Computed values

Within r2SCAN, ZnBeTe2 (I-42d) is found to have a refractive indices for light polarised (across c) of 2.731 and a refractive indices for light polarised (along c) of 2.699.
monoclinic ordered MgTe0.5Se0.5 (Cm, No. 8) was studied in r2SCAN, where its refractive indices for light polarised (at θ = 36° from z and φ = 180° from x) equals 2.161, its refractive indices for light polarised (along b) equals 2.162 and its refractive indices for light polarised (at θ = 54° from z and φ = 0° from x) equals 2.163.
In experiments on BaTiO3 (point group 4mm, P4mm), the refractive index is 2.33 (single crystal, along c). In experiments on BaTiO3 (tetragonal, P4mm), the refractive index is 2.437 (at 546 nm, in the basal plane, 298 K). rhombohedral BTO was studied in r2SCAN, where its refractive indices for light polarised (across c) equals 2.328 and its refractive indices for light polarised (along c) equals 2.219.
tetragonal Zr2Pt2GaBi (I-42d, No. 122) was studied in r2SCAN, where its refractive indices for light polarised (across c) equals 4.204 and its refractive indices for light polarised (along c) equals 4.215.
monoclinic PdP2S6 (C2, No. 5) was studied in r2SCAN and r2SCAN+rVV10, where its refractive indices for light polarised (at θ = 1° from z and φ = 0° from x) equals 2.479, its refractive indices for light polarised (at θ = 89° from z and φ = 180° from x) equals 3.639 and its refractive indices for light polarised (along b) equals 3.667.
rhombohedral Cu3NbTeSe3 (R3m, No. 160) was studied in r2SCAN, where its refractive indices for light polarised (across c) equals 2.714 and its refractive indices for light polarised (along c) equals 2.763.